First-principles data

According to r²SCAN, SnPt3Y4 (Pmm2) has a principal component of the electric field gradient at the tin site of 3.86 ×10²¹ V/m² and an asymmetry parameter of the electric field gradient at Sn of 0.65.
At the r²SCAN level, GaAgBaGe2 (I-4m2) shows a spectral reflectance R(λ) at 450 nm of 52 %, a spectral reflectance R(λ) at 550 nm of 54 %, a spectral reflectance R(λ) at 633 nm of 50 % and a spectral reflectance R(λ) at 650 nm of 49 %.
According to r²SCAN, ordered Sr0.5Ca0.5RuO4 (P-3m1) has an asymptotic Curie temperature of -41 K.
According to r2SCAN+rVV10 with HSE06 band edges, cubic ZnGa2O4(110) covered by cubic TiPtSn(110) has a valence band step from ZnGa2O4 to TiPtSn of 3.23 eV and a conduction band step from ZnGa2O4 to TiPtSn of 0.01 eV.